Within DFT-r2SCAN, Bi$_{8}$In$_{4}$Nb$_{3}$TcO$_{28}$ (space group No. 1) is found to have a unit cell volume of 632.3 Å³ and a number of formula units Z of 1.
Within DFT-PBEsol, LiHg2InS4 (space group Pmn21) is found to have a unit cell volume of 381.4 Å³ and a number of atoms in the cell of 16.